Computed values

Al7As5Sb2 (R3m) (at 3 GPa) was studied in HSE06, where its lowest ω_opt(Γ) (< 0 if imaginary) equals 36.34 cm-1.
Within r2SCAN+rVV10, Rb₂CeBr₄Cl₂ (C2/m, #12) is found to have a mean atoms-in-molecules (AIM) basin volume for Rb of 29.4 Å3, a mean atoms-in-molecules (AIM) basin volume for Ce of 18.1 Å3, a mean atoms-in-molecules (AIM) basin volume for Br of 39.1 Å3 and a mean atoms-in-molecules (AIM) basin volume for Cl of 33.0 Å3.
In3CrS6 (R3) was studied in HSE06, where its calculated minimum direct band gap equals 2.36 eV.
Within HSE06, MgFeF6 (R-3) (+2.4% biaxial strain in the (0001) plane, other dimensions held) is found to have a net magnetization of 0.50 Bohr magnetons per atom.
Mn3CoB4 (Pm) was studied in r²SCAN, where its ρλ along the worst axis equals 20.7 ×10⁻¹⁶ Ω m² and its current spin polarisation P equals 18 %.
Tl incorporated on the Pb sublattice (Tl(Pb)) in Pb₃ZrTi₂O₉ (Pmm2, #25) (2g site at (0, 0.33, 0.0)) was studied in r2SCAN with HSE06 band edges, where its (−/+) thermodynamic transition level above the valence band edge equals 0.70 eV and its (−/+) thermodynamic transition level below the conduction band edge equals 2.68 eV.
Within r²SCAN, CuMnOSe (P4/nmm, #129) is found to have an enthalpy of formation of -0.69 eV/atom.
Within r²SCAN, BaCu₂GaSe₄ (I4̄2m, #121) is found to have a g(EF) of 0.49 per eV per atom.